r2SCAN+rVV10 gives Li1 Se2 Y1 in Cm a formation energy of -1.95 eV per atom. r²SCAN gives Cs1 O6 Ta1 W1 in R3m a formation energy of -2.42 eV per atom. PBE gives Cl1 Mo1 S1 in F-43m a formation energy of -0.92 eV per atom. PBEsol gives C1 Hf2 P1 in R3m a formation energy of -0.45 eV per atom. r²SCAN predicts that F4 Li1 O1 Ta1 in Pnma has a formation energy of -3.39 eV per atom. r²SCAN gives Ga1 O4 Ru1 in I4₁md a formation energy of -1.47 eV per atom. r²SCAN gives Ac1 N2 Pr1 in Cmmm a formation energy of -1.31 eV per atom. PBEsol gives B1 Ga1 P1 Sb1 in P3m1 a formation energy of -0.02 eV per atom.